Computed values

Formula & Space group & Method & Remark & Result & observed \\
\hline
rock-salt lanthanum monosulfide & - & PBE0 & the same as without the splitting, since it is a metal in PBE0 & highest phonon at Γ with LO-TO splitting 265 cm⁻¹ & - \\
γ-cuprous bromide & - & DFT-r2SCAN & - & highest phonon at Γ with LO-TO splitting 158 cm⁻¹; LO phonon at Γ 158 cm⁻¹ & zone-centre LO phonon = 165 cm⁻¹ (zincblende) \\
α-bismuth(III) telluride & - & HSE06+D3 & - & highest phonon at Γ with LO-TO splitting 154 cm⁻¹ & - \\
HgCr$_{2}$S$_{4}$ (mercury chromium sulfide) & Fd-3m & vdW-DF3-opt2 & the same as without the splitting, since it is a metal in vdW-DF3-opt2 & highest phonon at Γ with LO-TO splitting 369 cm⁻¹ & - \\
AlSb & F-43m & revPBE & - & highest phonon at Γ with LO-TO splitting 317 cm⁻¹; LO phonon at Γ 317 cm⁻¹ & zone-centre LO phonon = 340 cm⁻¹ (300 K) \\
diamond-cubic Ge & Fd-3m & PET-MAD, harmonic, on a structure that the potential relaxed and DFT didn't & the same as without the splitting, since it has no polar mode & highest phonon at Γ with LO-TO splitting 286 cm⁻¹ & zone-centre LO phonon = 37 meV (p-type) \\
YbTe & Fm-3m & PBE0 & - & highest phonon at Γ with LO-TO splitting 140 cm⁻¹; LO phonon at Γ 140 cm⁻¹ & zone-centre LO phonon = 145 cm⁻¹ (IR) \\